| crystal | symmetry | method | r2SCAN isobaric heat capacity at 300 K [J/(mol K)] |
|---|---|---|---|
| BCN | P2/m | r2SCAN, quasi-harmonic to first order, at constant pressure, with the electrons' part, if any | 24.9 |